* InBr2Cl (space group C2): LDA (remark: doubtful: it includes the strain energy of another functional's geometry) energy of mixing ΔE_mix (reference states: InCl3 and InBr3, both in space group C2/m) 1.828 meV atom⁻¹